r2SCAN meta-GGA run on Sr3PdSn3Ge2 in P-62m finished: λ_dip (reflectance) = 410 nm, reflectance at the dip = 48 %
r2SCAN+rVV10 run on AgBiS8Y4 in R3m, at 600 K finished: phonon thermal conductivity in the a direction inside one 100 nm grain = 0.77 W m-1 K-1, κL along b in a single 100 nm grain = 0.77 W m-1 K-1, lattice contribution to the thermal conductivity along c within one grain of size 100 nm = 0.73 W m-1 K-1